First-principles data

- HfSn2Se6 [R-3]: r2SCAN+D3(BJ) unit-cell volume (hexagonal axes) 711.8 Å³, number of atoms in the cell 27
- Ca6Hg2Zn6F25 [P-1]: r2SCAN unit-cell volume (78 atoms) 1186 Å³, volume per atom 15.21 Å³
- orthorhombic FeMn4Ge [No. 65]: MACE-MPA-0 (machine-learned potential) unit cell volume 136.9 Å³, number of atoms in the cell 12, volume per atom 11.41 Å³
- trigonal H2CoO2 [No. 164]: rev-vdW-DF2 unit cell volume (5 atoms) 38.59 Å³
- monoclinic V4Ni2O9 [No. 9]: r2SCAN cell volume (Z = 4) 582.0 Å³
- trigonal Y2Cs2S3Te [No. 156]: r2SCAN volume of the conventional unit cell 251.5 Å³, number of atoms in the cell 8, volume per atom 31.44 Å³
- trigonal Al2AgAu2Mg [No. 164]: PET-MAD-S 1.6 (machine-learned potential) volume of the unit cell 101.2 Å³, number of formula units Z 1
- monoclinic Ga6As3P2Sb [No. 8]: PBEsol unit cell volume (24 atoms) 549.3 Å³
- 1T-PdS2 [P-3m1]: r2SCAN+rVV10 unit-cell volume 52.65 Å³, number of formula units Z 1, volume per atom 17.55 Å³
- tetragonal UCeN2H [No. 129]: r2SCAN volume of the conventional unit cell 137.0 Å³, number of formula units Z 2
- IrPtNi3Al5 [P4mm]: r2SCAN unit cell volume 126.2 Å³, number of formula units Z 1, volume per atom 12.62 Å³
- hexagonal Mn5MgSe6 [No. 189]: r2SCAN volume of the conventional unit cell 292.7 Å³, number of formula units Z 1, volume per atom 24.39 Å³
- rhombohedral GaV3O6 [No. 146]: MACE-MPA-0 (machine-learned potential) (remark: doubtful) unit cell volume (hexagonal axes, 30 atoms) 700.1 Å³, volume per atom 23.34 Å³
- monoclinic Mo3W2 [No. 12]: PET-OMAD-S (machine-learned potential) unit cell volume (10 atoms) 154.9 Å³, volume per atom 15.49 Å³
- monoclinic PdPt5 [No. 10]: EAM (force field) (remark: doubtful: the cell's symmetry or starting geometry may have kept it from a lower structure) unit cell volume (Z = 1) 92.55 Å³
- triclinic TeS [No. 1]: PBEsol cell volume V (Z = 3) 155.1 Å³, volume per atom 25.84 Å³
- monoclinic CdZnSr2O2S2 [No. 8]: BEEF-vdW volume of the unit cell 348.7 Å³, number of atoms in the cell 16
- tetragonal Cd2TeSe [No. 115]: HSEsol volume of the conventional unit cell 123.5 Å³, number of atoms in the cell 4
- Al4Mo3O3N6 [P321]: r2SCAN unit cell volume 149.8 Å³, number of atoms in the cell 16
- orthorhombic vanadyl arsenate [No. 19]: r2SCAN+U volume of the unit cell 362.6 Å³, number of formula units Z 4
- orthorhombic BiY4Te3 [No. 65]: r2SCAN unit cell volume (Z = 2) 478.0 Å³
- orthorhombic SnCs2GeBr3Cl3 [No. 47]: PET-OMat-S (machine-learned potential) cell volume 356.9 Å³, number of atoms in the cell 10
- HZO [No. 166]: PBEsol volume of the unit cell (hexagonal axes) 384.9 Å³, number of atoms in the cell 36
- orthorhombic AgKO2 [No. 63]: r2SCAN volume of the conventional unit cell (16 atoms) 298.9 Å³